According to r²SCAN, the tetragonal Zn₂SeS (001) surface (P4̄m2, #115) (outermost layer half a layer of Zn, subsurface Se, from the bulk band edges) has a conduction band minimum below the vacuum level of 3.47 eV.

At the r²SCAN level, the tetragonal RhMgSr₂O₆ (110) surface (I4/m, #87) (outermost layer O, subsurface MgRhO₂, from the bulk band edges) shows a conduction band minimum below the vacuum level of 5.76 eV.